DFT results

With r2SCAN, static, by perturbation theory, we obtain for Hg2BeTe3 (space group Cc) a static Kurtz–Perry effective NLO coefficient dKP of 163.14 pm/V and a max. static d_eff (all polarizations parallel) of 243.54 pm/V.